Crystal  Space group  Case  Theory  Remark  Result
La3POS2  C2/m  -  r²SCAN  -  formation energy -2.5 eV/atom
Mg2TaO3  C2/m  -  HSE06  -  volume 10 Å³/atom
SnAt2  No. 186  -  rev-vdW-DF2  -  formation energy -0.6 eV/atom
KGeBr3  P21/m  -  HSE06  -  calculated band gap 3.8 eV
BaAg2S2  No. 62  -  r2SCAN shifted to the HSE06 gap  -  calculated onset above band gap 0.08 eV; onset of direct absorption at 10 per μm 2.55 eV; direct absorption at 589 nm 5.9 per μm; efficiency of an ideal solar cell 0.5 μm thick by direct absorption 29.4 %
amorphous Ca0.9Ta0.1O1.15 on GaN  -  -  r2SCAN with hybrid band edges  a learned potential made the glass  hole barrier 0.526 eV
Sr2CuO2Br  R-3m  Br vacancy, in the growth that favours it most  r2SCAN with HSE06 band edges  -  formation energy with Fermi level in mid gap 1.99 eV
BPS4  I222  -  HSE06  -  electronic permittivity 4.22; refractive index 2.05; birefringence 0.486; reflectance below the gap 0.119; electronic polarisability 16.1 Å³ per formula unit
Pd6In2Bi  P-62m  -  r²SCAN  -  calculated band gap with spin-orbit coupling 0.00 eV
MgCdSi2P4  I-4  -  r²SCAN  signs depend on the cell's orientation  Pockels coefficient (r41) -2.94 pm/V; Pockels coefficient (r63) -2.90 pm/V; Pockels coefficient (r13) -0.24 pm/V; Pockels coefficient (r51) -0.19 pm/V
Ca2RhCuGa  Imm2  at 1.5 GPa  HSE06  -  calculated band gap 0.0 eV
Fe2Ni7  No. 162  -  EAM (force field)  -  bulk modulus 163 GPa
In(SeO3)(OH)  P-1  Ni on In's site, site 2i at 0.11 0.02 0.19  r2SCAN with HSE06 band edges  further charges may be stable  zero phonon line (electron capture at charge 0) 3.44 eV; relaxation energy (electron capture at charge 0) 0.95 eV; mean phonon energy (electron capture at charge 0) 75 meV; lower bound on the Huang Rhys factor (electron capture at charge 0) 12.6; classical barrier to nonradiative capture (electron capture at charge 0) 1.64 eV; emission peak if radiative (electron capture at charge 0) 2.49 eV
Nd2ONBr  P3m1  -  HSE06  4f levels left out  calculated band gap 3.4 eV
Cu3GaS4  No. 121  -  r²SCAN  -  permittivity at 633 nm (ε1) 0.10; permittivity at 633 nm (ε2) 0.66
TaMoReSe6  No. 8  shear strain of +1.5% between the [001] and [010] directions  LAK  -  calculated smallest direct gap 1.100 eV
Pd4Cu4Au3  No. 71  -  r²SCAN  -  reflectance (450 nm) 52 %; reflectance (550 nm) 58 %; reflectance (633 nm) 64 %; reflectance (650 nm) 65 %
LaMgPd2Al  No. 129  -  r²SCAN  -  unscreened plasma energy of free electrons 4.50 eV; least unscreened plasma energy over polarisations 4.21 eV; lowest plasmon 10.92 eV; plasmonic quality −ε1/ε2 at 633 nm 0.66; sunlight absorbed by an opaque piece 34 %; daylight through a 10 nm film 37 %
CdAlAsTe  R3m  on the lattice of CdAlSbTe  SevenNet-l3i5 (machine-learned potential)  -  bulk modulus 23 GPa
HfZrMo4O16  No. 12  +3% strain applied along the [100] axis  r²SCAN  doubtful  electron effective mass 0.98 m_e
GaIr2O6  No. 150  -  r²SCAN  -  electrons per atom (filled shells, Ga 4s) 0.5; band centre from the Fermi level (filled shells, Ga 4s) -7.08 eV; electrons per atom (filled shells, Ga 4p) 0.6; band centre from the Fermi level (filled shells, Ga 4p) -5.83 eV; electrons per atom (filled shells, Ir 5d) 6.6; band centre from the Fermi level (filled shells, Ir 5d) -3.75 eV
K2CaV2O7  No. 2  -  r²SCAN  -  elastic constant (C11) 73.5 GPa; elastic constant (C12) 12.1 GPa; elastic constant (C13) 27.2 GPa; elastic constant (C22) 73.9 GPa; elastic constant (C23) 17.5 GPa; elastic constant (C33) 72.9 GPa
RhIr2Sn4  R-3m  -  r²SCAN  -  unscreened plasma energy of free electrons 5.24 eV; least unscreened plasma energy over polarisations 2.90 eV; lowest plasmon 16.04 eV; plasmonic quality −ε1/ε2 at 633 nm 0.16; sunlight absorbed by an opaque piece 42 %; daylight through a 10 nm film 34 %
SrGaSi  No. 47  -  MACE-MPA-0 (machine-learned potential)  -  lowest optical phonon at the zone centre (negative if imaginary) 32.62 cm⁻¹
Ba2ThMg2Bi4  No. 12  -  r2SCAN+rVV10  -  electron mass (along b) 0.16 m_e; electron mass (at 6° from c) 0.25 m_e; electron mass (at 6° from the normal to the bc plane) 1.9 m_e
CaSc2MoO6  No. 1  -  r2SCAN+U  without LO-TO splitting  highest zone-center phonon 654 cm-1
YNbPt2Sn2  No. 31  -  r²SCAN  without LO-TO splitting  highest zone-center phonon 234 cm-1
trigonal In2S3  -  lattice fixed to that of Y2S3  PBEsol  doubtful  density of states within about 0.2 eV of the Fermi level 0.355 states/eV per atom
CoMn(PO4)2  No. 11  -  HSE06  -  calculated least direct gap 2.23 eV
ZnSnAsP  No. 24  temperature: 300, mass of: Zn, mass: 24.3  Boltzmann equation in r2SCAN+rVV10, with Zn's mass set to 24.3  -  share of the lattice thermal conductivity that is tunnelling between modes at 300 K by the Boltzmann equation in r2SCAN, with one element's mass changed 0.42 %; share of the heat-carrying phonons' scattering that is by four-phonon collisions at 300 K by the Boltzmann equation in r2SCAN, with one element's mass changed 8.1 %; free path beyond which half of the heat is carried at 300 K by the Boltzmann equation in r2SCAN, with one element's mass changed 290.8 nm; lattice thermal conductivity along a at 300 K by the Boltzmann equation in r2SCAN, with one element's mass changed 18.27 W/(m K); lattice thermal conductivity along b at 300 K by the Boltzmann equation in r2SCAN, with one element's mass changed 18.95 W/(m K); lattice thermal conductivity along c at 300 K by the Boltzmann equation in r2SCAN, with one element's mass changed 16.91 W/(m K)
Ta4Nb5Ru  P4/mmm  -  r²SCAN  -  absorption of a small sphere in water (400 to 700 nm) 14 μm²/μm³; absorption of a small sphere in water (700 to 1350 nm) 3.9 μm²/μm³
DyRh3C  Pm-3m  -  r²SCAN  -  unscreened plasma energy of free electrons 2.09 eV; lowest plasmon 7.75 eV; sunlight absorbed by an opaque piece 48 %; daylight through a 10 nm film 16 %; mean interband ε2 from 800 to 2500 nm 24